When trigonal ordered Ba0.5Sr0.5SeO4 (space group P-3m1, no. 164) is calculated with DFT-LDA, the second-order elastic constant C33 is 97.32 GPa, the second-order elastic constant C44 is 22.07 GPa, the ν (Hill average) is 0.377, the longitudinal wave speed cL in a polycrystal is 4.583 km/s, the isotropic aggregate VS is 2.034 km/s and the θD from elastic constants is 262.6 K.